DFT results

crystal	symmetry	case	method	remark	result
ThZr2F12	C2/m	electrons	HSE06 + SOC	-	maximum PF/τ at room temperature 4.3 ×10¹⁰ W/(m K² s); maximum PF/τ at 600 K 4.7 ×10¹⁰ W/(m K² s); maximum PF/τ at 900 K 4.4 ×10¹⁰ W/(m K² s)
KInTe2	I4/mcm	electrons	r2SCAN + SOC	-	(S²σ/τ)_max at room temperature subject to abs(S) ≥ 100 μV/K 2.3 ×10¹⁰ W/(m K² s); (S²σ/τ)_max at T = 600 K subject to abs(S) ≥ 100 μV/K 29 ×10¹⁰ W/(m K² s)
rhombohedral magnesium mercury sulfide MgHgS2	R3m, No. 160	holes	r2SCAN + SOC	The undoped crystal's own electrons and holes change the coefficient by 10 μV/K or more up to 10¹⁸ per cm³ at 900 K, and the second set's often at heavier doping and lower temperature too. Those values hang on the gap, and on giving electrons and holes the same relaxation time. r2SCAN usually makes a gap too narrow. HSE06 gives these bands a gap of 1.68 eV	maximum PF/τ at room temperature 13 ×10¹⁰ W/(m K² s); maximum PF/τ at 600 K 29 ×10¹⁰ W/(m K² s); maximum PF/τ at 900 K 45 ×10¹⁰ W/(m K² s)
Y6Ge3S14	P3	holes	r2SCAN + SOC	The undoped crystal's own electrons and holes change the coefficient by 10 μV/K or more up to 10¹⁸ per cm³ at 900 K, and the second set's often at heavier doping and lower temperature too. Those values hang on the gap, and on giving electrons and holes the same relaxation time. r2SCAN usually makes a gap too narrow. HSE06 gives these bands a gap of 1.98 eV; The holes are so heavy that they may hop rather than move in bands, which the calculation assumes	maximum PF/τ at room temperature 7.7 ×10¹⁰ W/(m K² s); maximum PF/τ at 600 K 6.3 ×10¹⁰ W/(m K² s); maximum PF/τ at 900 K 4.9 ×10¹⁰ W/(m K² s)
HfTi2O6	C2/m	electrons	HSE06 + SOC	-	maximum PF/τ at room temperature 9.5 ×10¹⁰ W/(m K² s); maximum PF/τ at 600 K 23 ×10¹⁰ W/(m K² s); maximum PF/τ at 900 K 34 ×10¹⁰ W/(m K² s)
trigonal BaCu2GeS4	P3121, No. 152	conduction-band electrons	r2SCAN + SOC	-	maximum PF/τ at room temperature 6.9 ×10¹⁰ W/(m K² s); maximum PF/τ at 600 K 16 ×10¹⁰ W/(m K² s); maximum PF/τ at 900 K 23 ×10¹⁰ W/(m K² s)
orthorhombic sodium gold antimonide Na2AuSb	Cmcm, No. 63	conduction-band electrons	r2SCAN + SOC	The undoped crystal's own electrons and holes change the coefficient by 10 μV/K or more up to 10¹⁸ per cm³ at 600 K and up to 10¹⁹ at 900 K, and the second set's often at heavier doping and lower temperature too. Those values hang on the gap, and on giving electrons and holes the same relaxation time. r2SCAN usually makes a gap too narrow. HSE06 gives these bands a gap of 0.53 eV	(S²σ/τ)_max at room temperature subject to abs(S) ≥ 100 μV/K 5.9 ×10¹⁰ W/(m K² s); (S²σ/τ)_max at T = 600 K subject to abs(S) ≥ 100 μV/K 21 ×10¹⁰ W/(m K² s); (S²σ/τ)_max at T = 900 K subject to abs(S) ≥ 100 μV/K 44 ×10¹⁰ W/(m K² s)
tetragonal BaAgTeF	P4/nmm, No. 129	conduction-band electrons	r2SCAN + SOC	-	maximum PF/τ at 600 K 21 ×10¹⁰ W/(m K² s); maximum PF/τ at 900 K 39 ×10¹⁰ W/(m K² s)
monoclinic CaTiGeO5	C2/c, No. 15	conduction-band electrons	r2SCAN + SOC	-	(S²σ/τ)_max at room temperature subject to abs(S) ≥ 100 μV/K 5.5 ×10¹⁰ W/(m K² s)
ilmenite-type ZnGeO3	R-3	holes	HSE06 + SOC	-	maximum PF/τ at room temperature 36 ×10¹⁰ W/(m K² s); maximum PF/τ at 600 K 55 ×10¹⁰ W/(m K² s); maximum PF/τ at 900 K 60 ×10¹⁰ W/(m K² s)
Y2AlF9	P-3m1	holes	r2SCAN + SOC	The holes are so heavy that they may hop rather than move in bands, which the calculation assumes	maximum PF/τ at room temperature 26 ×10¹⁰ W/(m K² s); maximum PF/τ at 600 K 30 ×10¹⁰ W/(m K² s); maximum PF/τ at 900 K 30 ×10¹⁰ W/(m K² s)
triclinic NbSbF10	P-1, No. 2	conduction-band electrons	HSE06 + SOC	The electrons are so heavy that they may hop rather than move in bands, which the calculation assumes	maximum PF/τ at room temperature 2.4 ×10¹⁰ W/(m K² s); maximum PF/τ at 600 K 1.5 ×10¹⁰ W/(m K² s); maximum PF/τ at 900 K 1.1 ×10¹⁰ W/(m K² s)
cubic Ga4AsP3	P-43m, No. 215	conduction-band electrons	r2SCAN + SOC	-	(S²σ/τ)_max at room temperature subject to abs(S) ≥ 100 μV/K 2.3 ×10¹⁰ W/(m K² s)
AgCdGaTe3	Cm	holes	HSE06 + SOC	-	(S²σ/τ)_max at room temperature subject to abs(S) ≥ 100 μV/K 5.4 ×10¹⁰ W/(m K² s)
rhombohedral CuIn4SbS8	R3m, No. 160	conduction-band electrons	r2SCAN + SOC	The undoped crystal's own electrons and holes change the coefficient by 10 μV/K or more up to 10¹⁹ per cm³ at 300 K, up to 10¹⁹ at 600 K and up to 10²⁰ at 900 K, and the second set's often at heavier doping and lower temperature too. Those values hang on the gap, and on giving electrons and holes the same relaxation time. r2SCAN usually makes a gap too narrow. HSE06 gives these bands a gap of 0.36 eV	maximum PF/τ at room temperature 1.7 ×10¹⁰ W/(m K² s); maximum PF/τ at 600 K 4.2 ×10¹⁰ W/(m K² s); maximum PF/τ at 900 K 7.2 ×10¹⁰ W/(m K² s)
hexagonal calcium magnesium germanide CaMgGe	P-62m, No. 189	holes	r2SCAN + SOC	The undoped crystal's own electrons and holes change the coefficient by 10 μV/K or more up to 10¹⁸ per cm³ at 300 K, up to 10¹⁹ at 600 K and up to 10²⁰ at 900 K, and the second set's often at heavier doping and lower temperature too. Those values, of which some even have their sign reversed, hang on the gap, and on giving electrons and holes the same relaxation time. r2SCAN usually makes a gap too narrow. HSE06 gives these bands a gap of 0.24 eV	maximum PF/τ at room temperature 4.3 ×10¹⁰ W/(m K² s); maximum PF/τ at 600 K 17 ×10¹⁰ W/(m K² s); maximum PF/τ at 900 K 36 ×10¹⁰ W/(m K² s)
B-tantalum pentoxide	-	holes	r2SCAN + SOC	-	maximum PF/τ at room temperature 9.7 ×10¹⁰ W/(m K² s); maximum PF/τ at 600 K 19 ×10¹⁰ W/(m K² s); maximum PF/τ at 900 K 26 ×10¹⁰ W/(m K² s)
Rb7Au5O2	Immm	electrons	r2SCAN + SOC	The undoped crystal's own electrons and holes change the coefficient by 10 μV/K or more up to 10¹⁸ per cm³ at 900 K, and the second set's often at heavier doping and lower temperature too. Those values hang on the gap, and on giving electrons and holes the same relaxation time. r2SCAN usually makes a gap too narrow	(S²σ/τ)_max at room temperature subject to abs(S) ≥ 100 μV/K 2.9 ×10¹⁰ W/(m K² s); (S²σ/τ)_max at T = 600 K subject to abs(S) ≥ 100 μV/K 14 ×10¹⁰ W/(m K² s)
orthorhombic potassium silver arsenide K2AgAs	Cmcm, No. 63	holes	r2SCAN + SOC	-	maximum PF/τ at room temperature 13 ×10¹⁰ W/(m K² s); maximum PF/τ at 600 K 21 ×10¹⁰ W/(m K² s); maximum PF/τ at 900 K 28 ×10¹⁰ W/(m K² s)
rhombohedral cesium lanthanum sulfide CsLaS2	R-3m, No. 166	conduction-band electrons	HSE06 + SOC	-	maximum PF/τ at room temperature 11 ×10¹⁰ W/(m K² s); maximum PF/τ at 600 K 30 ×10¹⁰ W/(m K² s); maximum PF/τ at 900 K 54 ×10¹⁰ W/(m K² s)
C6H6AgBF4N4	Pc	holes	r2SCAN + SOC	-	maximum PF/τ at room temperature 6.7 ×10¹⁰ W/(m K² s); maximum PF/τ at 600 K 11 ×10¹⁰ W/(m K² s); maximum PF/τ at 900 K 13 ×10¹⁰ W/(m K² s)
orthorhombic Sr2Si5N8	Pmn21, No. 31	conduction-band electrons	r2SCAN + SOC	-	maximum PF/τ at room temperature 14 ×10¹⁰ W/(m K² s); maximum PF/τ at 600 K 31 ×10¹⁰ W/(m K² s); maximum PF/τ at 900 K 40 ×10¹⁰ W/(m K² s)
chalcopyrite BeGeN2	-	conduction-band electrons	HSE06 + SOC	-	maximum PF/τ at room temperature 7.6 ×10¹⁰ W/(m K² s); maximum PF/τ at 600 K 22 ×10¹⁰ W/(m K² s); maximum PF/τ at 900 K 42 ×10¹⁰ W/(m K² s)
monoclinic zinc vanadium oxide Zn4V2O9	P21, No. 4	holes	r2SCAN + SOC	-	maximum PF/τ at room temperature 10 ×10¹⁰ W/(m K² s); maximum PF/τ at 600 K 15 ×10¹⁰ W/(m K² s); maximum PF/τ at 900 K 15 ×10¹⁰ W/(m K² s)
monoclinic LiNb3O8 (lithium triniobate)	P21/c, No. 14	conduction-band electrons	HSE06 + SOC	-	maximum PF/τ at room temperature 6.4 ×10¹⁰ W/(m K² s)
orthorhombic calcium indium aluminum sulfide Ca2InAlS5	Cmc21, No. 36	holes	r2SCAN + SOC	-	maximum PF/τ at 600 K 24 ×10¹⁰ W/(m K² s); maximum PF/τ at 900 K 33 ×10¹⁰ W/(m K² s)
tetragonal barium gallium oxide Ba3Ga2O6	I4/mmm, No. 139	conduction-band electrons	r2SCAN + SOC	-	maximum PF/τ at room temperature 3.3 ×10¹⁰ W/(m K² s); maximum PF/τ at 600 K 8.7 ×10¹⁰ W/(m K² s); maximum PF/τ at 900 K 14 ×10¹⁰ W/(m K² s)
rhombohedral RbIn3Cr2O8(OH)6	R-3m, No. 166	conduction-band electrons	HSE06 + SOC	The electrons are so heavy that they may hop rather than move in bands, which the calculation assumes	maximum PF/τ at room temperature 10 ×10¹⁰ W/(m K² s); maximum PF/τ at 600 K 10 ×10¹⁰ W/(m K² s); maximum PF/τ at 900 K 8.9 ×10¹⁰ W/(m K² s)
CuPt-ordered Ga2AsP	-	conduction-band electrons	HSE06 + SOC	-	(S²σ/τ)_max at room temperature subject to abs(S) ≥ 100 μV/K 21 ×10¹⁰ W/(m K² s); (S²σ/τ)_max at T = 600 K subject to abs(S) ≥ 100 μV/K 78 ×10¹⁰ W/(m K² s)
beta-hafnium nitride bromide	-	conduction-band electrons	HSE06 + SOC	-	maximum PF/τ at room temperature 13 ×10¹⁰ W/(m K² s); maximum PF/τ at 600 K 25 ×10¹⁰ W/(m K² s); maximum PF/τ at 900 K 38 ×10¹⁰ W/(m K² s)
tetragonal intermetallic CsGa3	I-4m2, No. 119	holes	HSE06 + SOC	-	maximum PF/τ at room temperature 34 ×10¹⁰ W/(m K² s); maximum PF/τ at 600 K 72 ×10¹⁰ W/(m K² s); maximum PF/τ at 900 K 87 ×10¹⁰ W/(m K² s)
monoclinic NH4BAsO4F	Cc, No. 9	conduction-band electrons	HSE06 + SOC	-	maximum PF/τ at room temperature 3.3 ×10¹⁰ W/(m K² s); maximum PF/τ at 600 K 9.0 ×10¹⁰ W/(m K² s); maximum PF/τ at 900 K 15 ×10¹⁰ W/(m K² s)